According to DFT (PBEsol), Nb3Fe in Fm-3m has a cell volume (Z = 4) of 247.3 Å³.

According to MACE-MPA-0 (machine-learned potential), Mn2Ga in I4/mmm has a unit-cell volume (Z = 2) of 72.48 Å³ and a volume per atom of 12.08 Å³.

According to DFT (LDA), SbNbBi2F2 in P-6m2 has a conventional cell volume of 118.7 Å³ and a number of atoms in the cell of 6.

According to DFT (r2SCAN), Sr2La14Cu5Zn3O32 in Pm has a unit cell volume of 763.8 Å³, a number of atoms in the cell of 56 and a volume per atom of 13.64 Å³.

According to SG4, tetragonal scheelite BiVO4 in I41/a has a unit cell volume (24 atoms) of 302.4 Å³ and a volume per atom of 12.60 Å³.

At the hybrid DFT (HSE06) level, Hf3ZrTi4As4 in Amm2 shows a conventional cell volume of 414.1 Å³ and a number of atoms in the cell of 24.

At the DFT (r2SCAN) level, Mn2Co13Be3Si2 in I4/mmm shows a cell volume (Z = 2) of 415.2 Å³.

At the DFT (r2SCAN) level, RuCo3NiAg3 in P1 (remark: doubtful) shows a cell volume of 220.5 Å³, a number of formula units Z of 2 and a volume per atom of 13.78 Å³.

At the EAM (force field) level, Fe2CoNi5 in P4/mmm shows a unit cell volume (Z = 1) of 88.99 Å³.

At the rev-vdW-DF2 level, In2B2N3As in P3m1 shows a unit cell volume of 122.6 Å³ and a number of formula units Z of 1.

According to vdW-DF-cx, KInClBr in P4mm has a conventional cell volume of 114.9 Å³ and a number of atoms in the cell of 4.

At the BEEF-vdW level, PdAu in Pm-3m shows a cell volume (2 atoms) of 34.50 Å³ and a volume per atom of 17.25 Å³.